r²SCAN gives Cr$_{2}$MnGe (space group No. 129) a net magnetic moment of 1.51 μB per formula unit.
PBEsol predicts that Ag$_{2}$CoAl$_{3}$ (space group No. 123) (remark: another spin order may be lower) has a magnetic moment per formula unit of 0.56 μB.
r²SCAN gives Mn$_{4}$Al (space group No. 11) a net moment per formula unit of 0.00 μB.
LDA (VWN) gives MgRh$_{6}$Ni (space group No. 12) a total magnetic moment of 0.00 μB/formula unit.